Crystal	Space group	Method	Remark	ΔE_mix vs. P4/mmm Cs₂PbCdBr₆ and P4/mmm Cs₂PbCdCl₆ [meV/atom]
CdPbCs₂BrCl₅	Pmmm	r2SCAN	doubtful: the cell and its end members may not have kept one structure	-2.688